According to rVV10, TiMo<sub>2</sub>S<sub>4</sub>Se<sub>2</sub> (space group P-3m1) has a N(E) within ~0.2 eV of E<sub>F</sub> of 0.475 states/eV per atom, a Hill shear modulus of 29.04 GPa, an isotropic Young's modulus in the Voigt–Reuss–Hill (VRH) scheme of 72.01 GPa, a second-order elastic constant C<sub>11</sub> of 138.9 GPa, a second-order elastic constant C<sub>12</sub> of 14.59 GPa and a second-order elastic constant C<sub>13</sub> of 24.50 GPa.
According to DFT-r2SCAN, LaPdGe (space group I4<sub>1</sub>md) has an interband ε<sub>2</sub> at 0.5 eV of 53, an interband ε<sub>2</sub> at 0.75 eV of 46, an interband ε<sub>2</sub> at 1 eV of 32, an interband ε<sub>2</sub> at 1.25 eV of 28, an interband ε<sub>2</sub> at 1.5 eV of 21 and an interband ε<sub>2</sub> at 2 eV of 8.8.
At the DFT-r2SCAN level, TaTiSi<sub>2</sub>As<sub>2</sub> (space group P4mm) (on the lattice of TaVSi2As2) shows a ρ(300 K) of 22 micro-ohm cm.
At the DFT-PBEsol level, a H interstitial in HfAuIn (space group F-43m) shows a partial atomic volume of a single added H atom of 2.3 Å³ and a total magnetic moment of the cell with one extra H atom relative to the pristine cell of 0.00 μB.
According to r²SCAN+rVV10, Eu<sub>4</sub>As<sub>2</sub>O (space group I4/mmm) has an elastic shear modulus of 36.2 GPa, an E of 90.3 GPa, a Poisson's ratio ν of 0.25, a volumetric mass density of 7.32 g/cm³, an incompressibility K of 59.3 GPa and an elastic anisotropy (universal index) of 0.40.
At the PET-MAD-S 1.6 (machine-learned potential) level, zinc nitride (space group Fmmm) (remark: without LO-TO splitting) shows a maximum zone-center phonon frequency (no LO-TO splitting) of 718 1/cm.
At the DFT-r2SCAN level, Mg<sub>2</sub>NiRh (space group P4/mmm) shows an elastic shear modulus of 62.2 GPa, an E of 158 GPa, a Poisson's ratio ν of 0.27, a volumetric mass density of 6.14 g/cm³, an incompressibility K of 114 GPa and an elastic anisotropy (universal index) of 0.53.
At the r²SCAN+rVV10 with HSE06 band edges level, P63/mmc MoSe2(0001) on P-4m2 AlInAs2(112) [zincblende (110)] shows a ΔE<sub>v</sub> (film relative to the substrate) of -0.08 eV and a ΔE<sub>c</sub> (film relative to the substrate) of -0.07 eV.
According to SevenNet-0 (machine-learned potential), NiAu<sub>4</sub>Cu<sub>2</sub> (space group I4/mmm) has a heat of formation of 0.0 eV/atom.
According to r²SCAN with HSE06 band edges, Si on B's site in BaAl(BO3)F2 (space group P-62c) (remark: further charges may be stable) has a PL FWHM (300 K, hole capture, initial charge -1) of 0.86 eV.
According to r²SCAN with HSE06 band edges, a Zr interstitial in Y<sub>4</sub>Zr<sub>3</sub>O<sub>12</sub> (space group P-1) has a (+/0) CTL above the VBM of 4.93 eV, a (+/0) CTL below the CBM of 0.90 eV, a (0/−) CTL above the VBM of 5.18 eV, a (0/−) CTL below the CBM of 0.64 eV, a (−/2−) CTL above the VBM of 5.76 eV and a (−/2−) CTL below the CBM of 0.07 eV.
At the DFT-r2SCAN level, Sr5Rh2Zn5 (space group C2/m) shows a bulk elastic modulus of 32 GPa.
According to DFT-r2SCAN, a BaPtGa<sub>2</sub>(001) slab (space group Cmcm) (terminated by Ga over BaPt) has a specific surface energy of 0.8 J m-2.
According to DFT-r2SCAN, GaBNP (space group P3m1) (-3% biaxial strain in the (10-10) plane) has an elastic strain energy of 31.35 meV atom⁻¹ and a mean in-plane stress σ<sub>∥</sub> (positive = tensile) of -14.67 GPa.
According to r²SCAN+rVV10, SiNF (space group Pmn2<sub>1</sub>) (at 300 K) has an upper cut-off frequency enclosing 50% of the integrated spectral thermal conductivity κ(ω) for 100 nm grains of 340 1/cm and an upper cut-off frequency enclosing 90% of the integrated spectral thermal conductivity κ(ω) for 100 nm grains of 558 1/cm.
At the r²SCAN with HSE06 band edges level, a vacancy on the Cd sublattice in Na<sub>4</sub>CdU<sub>3</sub>N<sub>8</sub> (space group R-3m) (remark: further charges may be stable) shows a number of unpaired electrons (q = +4) of 0.00, a number of unpaired electrons (q = +3) of 1 and a number of unpaired electrons (q = -2) of 0.00.